orthorhombic BaPd5P3 in Cmcm by r2SCAN => bulk modulus 121 GPa